DFT results

TbNiIn2 [Cmcm] by r2SCAN => avg. Bader charge (Tb) 1.48 e, avg. Bader charge (Ni) -0.86 e, avg. Bader charge (In) -0.31 e
lithium bismuthate [Pccn] by r2SCAN => avg. Bader charge (Li) 0.90 e, avg. Bader charge (Bi) 2.62 e, avg. Bader charge (O) -1.17 e
Co₅Ni₆Pd [Cmmm] by r2SCAN => avg. Bader charge (Co) 0.18 e, avg. Bader charge (Ni) -0.08 e, avg. Bader charge (Pd) -0.45 e
Mg₈RhCu₂ [C2/m] by r2SCAN => avg. Bader charge (Mg) 1.41 e, avg. Bader charge (Rh) -4.83 e, avg. Bader charge (Cu) -3.22 e
Na3Zn2AuO6 [C2/m] by r2SCAN => avg. Bader charge (Na) 0.87 e, avg. Bader charge (Zn) 1.32 e, avg. Bader charge (Au) 1.62 e, avg. Bader charge (O) -1.14 e
Mg5Al2Sn [I4/mcm] by r2SCAN => avg. Bader charge (Mg) 1.42 e, avg. Bader charge (Al) -2.17 e, avg. Bader charge (Sn) -2.75 e
rubidium hexafluoroscandate [Fm3̄m] by r2SCAN => avg. Bader charge (Rb) 0.92 e, avg. Bader charge (Sc) 2.23 e, avg. Bader charge (F) -0.83 e
Tl₄PaSe₄ [C2/m] by r²SCAN+rVV10 => avg. Bader charge (Tl) 0.49 e, avg. Bader charge (Pa) 2.08 e, avg. Bader charge (Se) -1.01 e
YRh₄P₂ [P4₂/mnm] by r2SCAN => avg. Bader charge (Y) 1.80 e, avg. Bader charge (Rh) -0.27 e, avg. Bader charge (P) -0.36 e
LaPtAuSi₂ [P4/nmm] by r2SCAN => avg. Bader charge (La) 1.62 e, avg. Bader charge (Pt) -1.92 e, avg. Bader charge (Au) -0.86 e, avg. Bader charge (Si) 0.58 e
Fr₂KPdF₆ [I4/mmm] by r2SCAN => avg. Bader charge (Fr) 0.94 e, avg. Bader charge (K) 0.89 e, avg. Bader charge (Pd) 1.59 e, avg. Bader charge (F) -0.73 e
MgSn(CO₃)₂ [R3̄] by r2SCAN => avg. Bader charge (Mg) 1.79 e, avg. Bader charge (Sn) 1.57 e, avg. Bader charge (C) 2.37 e, avg. Bader charge (O) -1.35 e
C16H13N3O4S2 [P-1] by r²SCAN+rVV10 => avg. Bader charge (C) 0.14 e, avg. Bader charge (H) 0.08 e, avg. Bader charge (O) -1.36 e, avg. Bader charge (N) -1.34 e, avg. Bader charge (S) 3.13 e
Ti₆Si₂P [P6̄2m] by r2SCAN => avg. Bader charge (Ti) 1.06 e, avg. Bader charge (Si) -2.04 e, avg. Bader charge (P) -2.29 e
Mg₅In₅Ga₂ [C2/m] by r2SCAN => avg. Bader charge (Mg) 1.41 e, avg. Bader charge (In) -1.08 e, avg. Bader charge (Ga) -0.83 e
K₂Ca₂NpO₆ [C2/m] by r²SCAN+U => avg. Bader charge (K) 0.84 e, avg. Bader charge (Ca) 1.56 e, avg. Bader charge (Np) 2.74 e, avg. Bader charge (O) -1.26 e